First-principles data

Al$_4$Ir$_3$ (R-3m) by r2SCAN meta-GGA => distance to the convex hull 49 meV per atom, cohesive energy of the solid 6.03 eV atom⁻¹, electronic density of states at the Fermi level N(E$_F$) 0.44 per eV per atom, bare electronic specific heat coefficient γ 7.21 mJ/(mol K²), D$_{calc}$ 10.97 g/cm³, SOC-corrected formation energy -0.901 eV atom⁻¹
ZrTa2TiO8 (P2/m), at 7.5 GPa by PBEsol+DMFT => electronic specific heat coefficient 39.64 mJ/(mol K²)
AgPtBaSb$_2$ (P4/nmm) by r2SCAN+rVV10 => distance to the convex hull 0.0 meV per atom, cohesive energy of the solid 4.22 eV atom⁻¹, electronic density of states at the Fermi level N(E$_F$) 0.29 per eV per atom, bare electronic specific heat coefficient γ 3.40 mJ/(mol K²), D$_{calc}$ 9.00 g/cm³, SOC-corrected formation energy -0.793 eV atom⁻¹
Cu$_2$HfScGe$_2$ (P3m1) by r2SCAN meta-GGA => distance to the convex hull 50 meV per atom, cohesive energy of the solid 4.90 eV atom⁻¹, electronic density of states at the Fermi level N(E$_F$) 0.38 per eV per atom, bare electronic specific heat coefficient γ 5.34 mJ/(mol K²), D$_{calc}$ 8.55 g/cm³, SOC-corrected formation energy -0.576 eV atom⁻¹
BiAu$_2$BaP (P2$_1$/m) by r2SCAN+rVV10 => distance to the convex hull 25 meV per atom, cohesive energy of the solid 3.79 eV atom⁻¹, electronic density of states at the Fermi level N(E$_F$) 0.18 per eV per atom, bare electronic specific heat coefficient γ 2.05 mJ/(mol K²), D$_{calc}$ 9.89 g/cm³, SOC-corrected formation energy -0.594 eV atom⁻¹
Ni$_2$Se$_3$ (R-3c), (0001) facet, 5.2 Å film by PBEsol+DMFT => electronic specific heat coefficient 22.500 mJ/(mol K²)
CoIn4 (Im-3m) by PBEsol+DMFT => electronic specific heat coefficient 14.505 mJ/(mol K²)
Hf$_{30.7}$Al$_{3.8}$O$_{62.2}$N$_{3.3}$ glass by r2SCAN+rVV10 (remark: a learned potential made the glass) => vibrational contribution to the entropy at room temperature 2.37 k_B per atom, zero-point energy 69.7 meV per atom
Zr2AgIn (P4/mmm) by r2SCAN meta-GGA => distance to the convex hull 54 meV per atom, cohesive energy of the solid 4.39 eV atom⁻¹, electronic density of states at the Fermi level N(E$_F$) 0.78 per eV per atom, bare electronic specific heat coefficient γ 7.40 mJ/(mol K²), D$_{calc}$ 8.08 g/cm³
CuFeZr$_2$ (P4/mmm) by r2SCAN meta-GGA => distance to the convex hull 88 meV per atom, cohesive energy of the solid 5.06 eV atom⁻¹, electronic density of states at the Fermi level N(E$_F$) 0.82 per eV per atom, bare electronic specific heat coefficient γ 7.76 mJ/(mol K²), D$_{calc}$ 7.39 g/cm³
ScHf4Se8 (R-3m) by r2SCAN meta-GGA => distance to the convex hull 0.0 meV per atom, cohesive energy of the solid 5.41 eV atom⁻¹, electronic density of states at the Fermi level N(E$_F$) 0.34 per eV per atom, bare electronic specific heat coefficient γ 10.5 mJ/(mol K²), D$_{calc}$ 7.51 g/cm³, SOC-corrected formation energy -1.580 eV atom⁻¹
TiTeH2 (Cm) by PBEsol+DMFT => electronic specific heat coefficient 2.144 mJ/(mol K²)
Y$_3$C$_4$ (P4/mnc) by r2SCAN meta-GGA => distance to the convex hull 0.0 meV per atom, cohesive energy of the solid 6.59 eV atom⁻¹, electronic density of states at the Fermi level N(E$_F$) 0.20 per eV per atom, bare electronic specific heat coefficient γ 3.36 mJ/(mol K²), D$_{calc}$ 4.96 g/cm³
RhAs2 (P21/c) by r2SCAN meta-GGA => S$_{vib}$ at 50 K 4.5 J/(mol K), S$_{vib}$ at 100 K 21.6 J/(mol K), S$_{vib}$ at 200 K 57.9 J/(mol K), S$_{vib}$ at 298 K 84.3 J/(mol K), S$_{vib}$ at 600 K 134.1 J/(mol K), S$_{vib}$ at 1000 K 171.9 J/(mol K)
Ga$_2$ZnPdSr (I-4m2) by r2SCAN meta-GGA => distance to the convex hull 41 meV per atom, cohesive energy of the solid 3.17 eV atom⁻¹, electronic density of states at the Fermi level N(E$_F$) 0.54 per eV per atom, bare electronic specific heat coefficient γ 6.40 mJ/(mol K²), D$_{calc}$ 6.55 g/cm³
BiIn$_2$Au$_8$ (P-1) by r2SCAN meta-GGA => distance to the convex hull 46 meV per atom, cohesive energy of the solid 3.19 eV atom⁻¹, electronic density of states at the Fermi level N(E$_F$) 0.29 per eV per atom, bare electronic specific heat coefficient γ 7.5 mJ/(mol K²), D$_{calc}$ 14.87 g/cm³, SOC-corrected formation energy -0.042 eV atom⁻¹